{"compound": "Ag6SeSF2", "space_group": "P1", "method": "r2SCAN", "stiffness coefficient c24 [GPa]": 3.2, "stiffness coefficient c25 [GPa]": 2.3, "stiffness coefficient c26 [GPa]": 0.6, "stiffness coefficient c34 [GPa]": -4.5, "stiffness coefficient c35 [GPa]": -0.9, "stiffness coefficient c36 [GPa]": 2.0}
{"compound": "HgTiCl3", "space_group": "P-1", "method": "r2SCAN+U+rVV10 shifted to the HSE06 gap", "calculated excess of the optical onset over the energy gap [eV]": 0.91, "direct absorption edge (α = 10 μm⁻¹) [eV]": 4.01, "direct-transition absorption coefficient α(589 nm) [per μm]": 4.1, "photovoltaic efficiency limit of a 0.5 μm film from direct optical transitions [%]": 9.3}
{"compound": "NdBiO2Cl2", "space_group": "P4mm", "method": "r2SCANh", "remark": "without LO-TO splitting", "highest optical phonon frequency at Γ [1/cm]": 491}
{"compound": "sinnerite (Cu6As4S9)", "system": "Cu antisite on the As site (Cu(As)), under growth conditions most conducive to the defect, on the 1a site at (0.26, 0.75, 1.0)", "method": "r2SCAN with HSE06 band edges", "remark": "further charges may be stable", "defect formation energy at the valence band maximum (q = 0) [eV]": 1.11, "defect formation energy at the valence band maximum (q = -1) [eV]": 1.13, "defect formation energy at the valence band maximum (q = -2) [eV]": 1.43, "defect formation energy at the valence band maximum (q = -4) [eV]": 3.72}
{"compound": "V3NiRu2", "space_group": "Cmmm", "method": "r2SCAN", "V-3d N(EF) per eV per V atom": 0.99, "Ni-3d N(EF) per eV per Ni atom": 0.45, "Ru-4d N(EF) per eV per Ru atom": 0.35}
{"compound": "Na3La3SnS8", "space_group": "R-3m", "method": "r2SCAN+rVV10", "avg. Bader charge (Na) [e]": 0.86, "avg. Bader charge (La) [e]": 1.93, "avg. Bader charge (Sn) [e]": 1.69, "avg. Bader charge (S) [e]": -1.26}
{"compound": "Eu2(CN2)Br2", "space_group": "C2/m", "method": "r2SCAN", "effective density of states in the valence band at 300 K [cm^-3]": 7.3e+20, "energy offset ΔE to the next same-spin valence band [eV]": 0.00}
{"compound": "Hf6Nb2MoIn3", "space_group": "Cmmm", "method": "r2SCAN", "average volume per atom [Å³ per atom]": 20.6}
{"compound": "Ba4MgS5", "space_group": "R-3m", "system": "cell parameters taken from Ba4MgSe5", "method": "PBEsol", "min. optical phonon freq. at Γ (imag. as negative) [1/cm]": -69.55, "relative permittivity εr (electronic contribution, averaged over directions)": 5.134, "isotropically averaged refractive index n(λ → ∞)": 2.266, "optical birefringence (extraordinary minus ordinary)": -0.005}
{"compound": "Eu/AlN(0001) interface", "method": "r2SCAN with HSE06 band edges", "remark": "this method failed its lab check", "barrier height ΦBn [eV]": 1.43, "barrier height ΦBp [eV]": 4.18}
{"compound": "Ca3Co2Si4O14", "space_group": "Cm", "method": "HSE06", "maximum absolute site-projected moment within Co spheres [Bohr magnetons]": 2.95, "maximum absolute site-projected moment within O spheres [Bohr magnetons]": 0.17}
{"compound": "AuSeO4", "space_group": "P-1", "system": "absolute temperature 300 K", "method": "r2SCAN+rVV10", "ρc_v [MJ/(m³ K)]": 2.03}
{"compound": "Mg6TiO8", "space_group": "Fm-3m", "system": "F on O's site, site 24e at 0.23 0 0", "method": "r2SCAN with HSE06 band edges", "remark": "further charges may be stable", "zero-phonon energy for hole capture at a centre of charge 0 [eV]": 4.65, "lattice relaxation energy for hole capture by the 0 charge state [eV]": 0.97, "⟨ħω⟩ (h⁺ capture, initial q = 0) [meV]": 77, "lower-bound Huang-Rhys factor for capture of a hole by the defect with charge 0": 12.6, "PL peak position for radiative hole capture by the 0 charge state [eV]": 3.68}
{"compound": "BiMnIrO6", "space_group": "P42nm", "system": "at 300 K", "method": "r2SCAN+U", "frequency at which the normalised accumulated lattice thermal conductivity reaches 50% [1/cm]": 64, "frequency at which the normalised accumulated lattice thermal conductivity reaches 90% [1/cm]": 181}
{"compound": "BaLaRuIn2", "space_group": "P4/mmm", "method": "r2SCAN", "N(EF) [per eV per atom]": 0.76}
{"compound": "Co3MnTe4", "space_group": "P-43m", "method": "r2SCAN+U and PBEsol+U", "ε_inf": 11.1, "phonon contribution to the static permittivity": 1.58, "refractive index": 3.34, "linear birefringence": 0.000, "reflectance R (hν < Eg)": 0.291, "electronic polarizability [Å³ per formula unit]": 41.8}
{"compound": "CuNi5S8", "space_group": "F-43m", "method": "r2SCAN", "Curie point [K]": 249, "T_ord (mean field) [K]": 310, "magnon bandwidth [meV]": 386}
{"compound": "C15H24N2O4", "space_group": "P1", "method": "r2SCAN+rVV10", "formation energy relative to the convex hull [meV atom⁻¹]": 94, "energy of cohesion [eV per atom]": 4.61, "crystal density [g/cm^3]": 1.37}
{"compound": "TaCoRuSn", "space_group": "F-43m", "method": "r2SCAN", "number of electrons in occupied 5s states per Sn atom": 1.2, "occupied Sn 5s band centre relative to the VBM [eV]": -9.12, "number of electrons in occupied 5p states per Sn atom": 3.0, "occupied Sn 5p band centre relative to the VBM [eV]": -4.35}
{"compound": "Co3Pt12Zn", "space_group": "P4/mmm", "method": "r2SCAN", "electric field gradient (EFG) Vzz at zinc nuclei [×10²¹ V/m²]": 0.21, "EFG asymmetry parameter η at the Zn site": 0.00, "Zn NQCC (absolute value) [MHz]": 0.619, "highest Zn NQR frequency [MHz]": 0.186}
{"compound": "InIrS3", "space_group": "I41/amd", "system": "temperature: 300", "method": "Boltzmann equation in r2SCAN+rVV10", "average κ_lat (r2SCAN+vdW, 300 K) [W/(m K)]": 8, "300 K lattice thermal conductivity (LTC) in the lowest-κ direction from r2SCAN Boltzmann transport calculations [W/(m K)]": 5.95, "lattice thermal conductivity anisotropy ratio κ_max/κ_min at 300 K (BTE, r2SCAN)": 1.53, "mean relative spectral width of the phonon modes at 300 K from Boltzmann transport theory at the r²SCAN level [%]": 0.81, "fractional contribution of intermode tunnelling to κph at T = 300 K from the phonon Boltzmann equation in r2SCAN [%]": 3.28}
{"compound": "BaMgZn2Ga", "space_group": "Imm2", "method": "r2SCAN", "reflectance at 450 nm [%]": 53, "reflectance at 550 nm [%]": 55, "reflectance at 633 nm [%]": 55, "reflectance at 650 nm [%]": 55}
{"compound": "CaMn3(P2O7)2", "space_group": "P21/c", "method": "r2SCAN+U", "avg. Bader charge (Ca) [e]": 1.71, "avg. Bader charge (Mn) [e]": 1.61, "avg. Bader charge (P) [e]": 3.88, "avg. Bader charge (O) [e]": -1.58}
{"compound": "Ca3Te2Se", "space_group": "P-3m1", "method": "r2SCAN+rVV10", "dE_g/dP [meV/GPa]": -63.9, "calculated bandgap volume deformation potential αV [eV]": 2.88, "calculated volume deformation potential of the minimum direct band gap [eV]": 1.56, "incompressibility K [GPa]": 45.1}